{"formula": "Tl3CeBr2Cl6", "sg": "P2/m, No. 10", "xc": "r2SCAN+rVV10", "⟨q_Bader⟩(Tl) [e]": 0.81, "⟨q_Bader⟩(Ce) [e]": 2.20, "⟨q_Bader⟩(Br) [e]": -0.46, "⟨q_Bader⟩(Cl) [e]": -0.62}
{"formula": "NH4SCN", "sg": "P21/c", "xc": "r2SCAN+rVV10", "ΔE(VB1–VB2) [eV]": 0.00}
{"formula": "C4H2Cl2N4O2", "sg": "C2/c, No. 15", "case": "V_Cl defect, site 8f at 0.16 0.24 0.36", "xc": "DD-RSH-CAM", "remark": "further charges may be stable", "E(0/+) - E_VBM [eV]": 1.28, "E_CBM - E(0/+) [eV]": 3.96, "E(-/0) - E_VBM [eV]": 5.08, "E_CBM - E(-/0) [eV]": 0.16}
{"formula": "Cd2P3Cl", "sg": "C2/c", "case": "electrons", "xc": "r2SCAN+SOC", "thermoelectric power (TEP) at 600 K with doping of 1e+18 per cubic centimetre [μV/K]": -523, "thermoelectric power (TEP) at 600 K with doping of 1e+19 per cubic centimetre [μV/K]": -327, "thermoelectric power (TEP) at 600 K with doping of 1e+20 per cubic centimetre [μV/K]": -150, "thermoelectric power (TEP) at 600 K with doping of 1e+21 per cubic centimetre [μV/K]": -36}
{"formula": "BaSr3Bi2S", "sg": "I4mm", "xc": "SOGGA", "atomic volume [Å^3/atom]": 37.5}
{"formula": "BaSrCu2O4", "sg": "Amm2", "case": "(001) surface, ending in O over Sr, from the bulk band edges", "xc": "r2SCAN", "valence band maximum below the vacuum level [eV]": 3.21}
{"formula": "RbLi2Sb", "sg": "Amm2, No. 38", "xc": "WC", "remark": "doubtful", "hole effective mass mh* harmonically averaged over directions [m_e]": 0.431}
{"formula": "Au3Sn2Bi2", "sg": "C2/m, No. 12", "xc": "r2SCAN+rVV10", "distance between the nearest gold and tin atoms [Å]": 2.74, "distance between the nearest gold and bismuth atoms [Å]": 2.82}
{"formula": "VCoGe2", "sg": "P4/nmm", "case": "+1% biaxial strain in the (001) plane", "xc": "r2SCAN", "electronic density of states near the Fermi level (within about 0.2 eV) [states/eV per atom]": 0.708, "E_strain [meV atom⁻¹]": 2.742, "average in-plane stress (tensile positive) [GPa]": 3.128}
{"formula": "CuAuAl2Te4", "sg": "I-4, No. 82", "xc": "r2SCAN+rVV10", "Te c-axis RMS displacement at 298 K [Å]": 0.112, "u_rms of Te perpendicular to c at 298 K [Å]": 0.109}
{"formula": "SrIrGa3", "sg": "I4mm", "xc": "r2SCAN", "partial DOS of Sr 4d states at EF per eV and Sr atom": 0.41, "partial DOS of Ir 5d states at EF per eV and Ir atom": 0.56, "partial DOS of Ga 4s states at EF per eV and Ga atom": 0.050, "partial DOS of Ga 4p states at EF per eV and Ga atom": 0.37}
{"formula": "Zr3RuO", "sg": "Cmcm, No. 63", "xc": "r2SCAN", "enthalpy of formation [eV/atom]": -1.43}